First-principles data

cubic GaB₃N₄ (#215) | DFT-PBEsol | average electronic part of the relative permittivity: 4.994 | isotropically averaged linear thermal expansion coefficient (TEC) at 300 K: 2.806 ×10⁻⁶ K⁻¹ | overall Grueneisen parameter (T = 300 K): 0.981 | isobaric heat capacity Cp at T = 300 K: 93.44 J/(mol K) | S_298.15: 54.256 J/(mol K) | static refractive index n(0) averaged over directions: 2.235
K4Li4Se3S (I4mm) | DFT-PBEsol | average electronic part of the relative permittivity: 4.030 | isotropically averaged linear thermal expansion coefficient (TEC) at 300 K: 27.82 ×10⁻⁶ K⁻¹ | overall Grueneisen parameter (T = 300 K): 1.359 | isobaric heat capacity Cp at T = 300 K: 285.2 J/(mol K) | S_298.15: 393.6 J/(mol K) | static refractive index n(0) averaged over directions: 2.007